With DFT-r2SCAN, we obtain for Be2SnPbSb4 (space group I-4) a formation energy from the elements of 0.01 eV atom⁻¹.
Calculations on a thin film exposing the (0001) face of Gd₂O₃ (gadolinia) (with a thickness of about 12 Å) with HSEsol yield an ionization energy of 7.08 eV.
Calculations on monoclinic VFeKS₃ (space group P2₁/m, No. 11) with DFT-r2SCAN yield a Weiss constant θ of -1520 K.
Calculations on rock-salt lutetium bismuthide (space group Fm3̄m, No. 225) with r²SCAN+rVV10 yield a formation energy from the elements of -0.93 eV atom⁻¹.